Computed values

When Ga3AlP3As (#25) is calculated with GFN1-xTB (tight binding), the unit cell volume is 179.3 Å³, the number of formula units Z is 1 and the volume per atom is 22.41 Å³.